DFT results

* amorphous As–Sb–Te–Se (12 at.% As, 19 at.% Sb, 38 at.% Te and 31 at.% Se): r²SCAN+rVV10 (remark: a learned potential made the glass) mass density 5.34 g/cc
* Pt₃V in No. 221, -1.5% strain applied along the [001] axis: MEAM (force field) softest optical mode frequency at q = 0 (negative if unstable) 126.3 cm^-1
* Rb2Sn2Ge2O7 in P-3m1: r²SCAN shifted to the HSE06 gap static refractive index n(0) 1.89, electronic contribution to the dielectric constant 3.56, index of refraction at 589 nm 1.95, optical anisotropy Δn in the long-wavelength limit 0.095, Δn(589 nm) 0.131, νd 17
* MoNbTe₈V₂ in No. 25: rVV10 lattice parameter along the a axis 3.672 Å, b 13.84 Å, c lattice constant 6.347 Å, ρ 6.754 g/cc, mean nearest-neighbor separation 2.762 Å, average distance d_avg from Mo to the 6 nearest atoms 2.780 Å
* Bi₂S₂.₂₅Se₀.₇₅ in No. 62, randomly mixed alloy: HSE06 calculated E_gap with SO coupling 1.40 eV, calculated smallest direct gap 1.95 eV, calculated bowing parameter b of the energy gap 0.19 eV
* N₄Sr₃W in No. 31: HSE06 calculated smallest direct gap 3.32 eV
* BaCaMgP₂ in No. 36, p-type transport: HSE06 + spin-orbit coupling maximum S²σ/τ at 300 K for abs(S) ≥ 100 μV/K 4.3 ×10¹⁰ W/(m K² s)
* ScNbIr2Sb2 in Pmn21: HSE06 electronic contribution to the dielectric constant 14.6, index of refraction 3.82, linear birefringence 0.007, sub-bandgap reflectance 0.343, electronic dipole polarizability 23.9 Å³ per formula unit
* ClCoO₃Sr₂ in No. 11: r²SCAN+U electron effective mass me* along the a direction 3.6 m_0, me* along b 13 m_0
* Ac₃NSb₂ in No. 62: r²SCAN+rVV10 compression modulus 51 GPa
* ZnSe (001)/Ru interface: r²SCAN areal energy density of the interface 1.74 J m⁻²
* CrNiS₃Tl in No. 11: r²SCAN m(Ni) -1.08 μ_B, m(Cr) 2.68 μ_B
* C12H14CdN4O6 in P-1: r²SCAN+rVV10 heat of formation -0.42 eV per atom
* SnC in P63mc, -1.6% uniaxial strain along [11-20]: optB88-vdW conduction-band effective mass 0.11 m_0
* F₅LiMn in No. 59: r²SCAN+U magnetic ordering temperature in the mean-field approximation 37 K, Curie–Weiss temperature -38 K [lab value: F5LiMn (phase not stated): Curie-Weiss temperature = -10 K]
* BaCd₂ in No. 74: r²SCAN heat of formation -0.38 eV per atom
* amorphous Fe–W–B (71 at.% Fe, 10 at.% W and 19 at.% B): r²SCAN (remark: a learned potential made the glass) mass density 9.035 g/cc, mean number of nearest neighbours 12.31, average nearest-neighbor bond length 2.503 Å, energy of formation ΔEf 0.102 eV per atom
* Nd3MnGaS7 in P63: r²SCAN and HSE06 second-order elastic constant C11 111 GPa, second-order elastic constant C12 35.5 GPa, second-order elastic constant C13 48.4 GPa, second-order elastic constant C33 72.3 GPa, second-order elastic constant C44 39.6 GPa
* Mg₂Te₃Zn in No. 36, temperature: 300: r²SCAN largest eigenvalue of κ_lat (r2SCAN, phonon BTE, T = 300 K) 10.61 W m-1 K-1, κL (avg., isotopically pure, 300 K, r2SCAN-BTE) 10.01 W m-1 K-1, four-phonon scattering fraction for heat-carrying modes at 300 K from the Boltzmann transport equation with r2SCAN 18.0 %, phonon MFP at 50% of cumulative κL at 300 K from the Boltzmann transport equation with r2SCAN 200.3 nm, lattice contribution to the thermal conductivity along a at 300 K (Boltzmann transport, r2SCAN functional) 8.80 W m-1 K-1, lattice thermal conductivity along the b axis at 300 K (BTE, r2SCAN) 9.68 W m-1 K-1
* Hg2SeTe in P3m1, +0.75% uniaxial strain along [1-100]: PBEsol softest optical mode frequency at q = 0 (negative if unstable) 16.83 cm^-1
* CaIn₂P₂ in No. 194, electron carriers: r²SCAN + spin-orbit coupling (remark: The undoped crystal's own electrons and holes change the coefficient by 10 μV/K or more up to 10¹⁸ per cm³ at 900 K, and the second set's often at heavier doping and lower temperature too. Those values hang on the gap, and on giving electrons and holes the same relaxation time. r2SCAN usually makes a gap too narrow) (S²σ/τ)_max at T = 300 K 18 ×10¹⁰ W/(m K² s), (S²σ/τ)_max at T = 600 K 49 ×10¹⁰ W/(m K² s), (S²σ/τ)_max at T = 900 K 80 ×10¹⁰ W/(m K² s)
* ordered Ta₀.₇₅Nb₀.₂₅Ru in No. 139, +1.6% strain applied along the [110] axis: r²SCAN DOS within ~0.2 eV of EF 0.802 states/eV per atom, E_strain 4.384 meV/atom, longitudinal stress in uniaxial tension (+) or compression (−) 5.345 GPa
* MoNb₂V in No. 123: MACE-MPA-0 (machine-learned potential) compression modulus 188 GPa
* L12 Rh₃V: r²SCAN phonon energy ħω below which 50% of the resistivity ρ(77 K) arises 19 meV